orthorhombic CoSmO3
functional: r²SCAN+U
E_above_hull: 0.0 meV atom⁻¹
ρ_calc: 8.08 g/cm³
experiment: density = 8.04 g/cm³ (perovskite, from unit-cell volume)

Mg2TaMoO6 (P21/m)
functional: r²SCAN+U
E_above_hull: 86 meV atom⁻¹
ρ_calc: 6.42 g/cm³
ΔE_f with SOC: -2.784 eV per atom